DFT results

r2SCAN predicts that Ba3SbP (P21/c) has an average static dielectric constant of 19.3, a mean polar optical phonon energy of 21 meV and an average phonon energy ⟨ħω⟩ of 12 meV.